DFT results

Ta2MoAlN2 [P4/nmm] by HSE03 => calculated band gap 0.0 eV